Computed values

formula & symmetry & functional & remark & net magnetic moment per formula unit [μB] \\
\hline
Ge2SnV3 & Imm2 & HSE & doubtful; another spin order may be lower & 4.21 \\
Ga2SrTe4 & Cccm & r²SCAN+rVV10 & - & 0.00 \\
N4NbZn3 & P-43m & r²SCAN & - & 1.00 \\
ClIO2Y2 & P4mm & r²SCAN+rVV10 & - & 0.00 \\
CoNi2Sc4 & R-3m & r²SCAN & - & 0.00 \\
CuAlZrSiN4 & Pc & r²SCAN & - & 0.00 \\
Cu2KSe4Ta & Ama2 & r²SCAN+rVV10 & - & 0.00 \\
AuSc2Si2 & I4/mmm & r²SCAN & - & 0.00 \\
AgTcTi2 & P4/mmm & GGA-PBE & - & 0.00 \\
InS4Zr2 & P2/m & r²SCAN+rVV10 & - & 0.00 \\
B2LiO6Sb & R-3 & r²SCAN & - & 0.00 \\
CaBe2(BO3)2 & P-1 & r²SCAN & - & 0.00 \\
GeTeSe4 & C2/m & r²SCAN+rVV10 & - & 0.00 \\
Co2O(PO4) & Pnnm & r²SCAN+U & the magnetic order is undecided & 5.00 \\
rutile chromium dioxide & - & WC & - & 2.00 \\
CaLuMn4Si4 & P4/mmm & r²SCAN & - & 0.00 \\
CoO4PbRb2 & I-4 & r²SCAN+U & - & 3.00 \\
gupeiite (triiron silicide) & - & r²SCAN & - & 6.54 \\
Hf5Mg2O12 & P1 & r²SCAN & - & 0.00 \\
Hf2OsRu & Fm-3m & r²SCAN & - & 0.00 \\
pyrite-type manganese ditelluride & Pa-3 & r²SCAN+rVV10 & - & 0.00 \\
Ir3Tc & P63/mmc & r²SCAN & - & 0.00 \\
CdMg2S3 & Cc & r²SCAN+rVV10 & - & 0.00 \\
C40 TaSi2 & P6422 & HSE & - & 0.2 \\
FeIrMgSn & F-43m & WC & - & 0.46 \\
CuOTl & I-4m2 & r²SCAN+U & - & 0.00 \\
AlLi2Rh & F-43m & r²SCAN & - & 0.00 \\
LaLu2Si6N11 & P4bm & r²SCAN & - & 0.00 \\
thallium manganese fluoride & Pm-3m & r²SCAN+U & - & 0.00 \\
Pb4Sr3Te7 & R3 & r²SCAN+rVV10 & - & 0.00 \\
Sb4V & C2/c & HISS & doubtful: it relaxed to a cell whose proportions differ from the given one's by over 8%; another spin order may be lower & 3.0 \\
CoV2 & P-3m1 & DFT-LDA & another spin order may be lower & 0.83 \\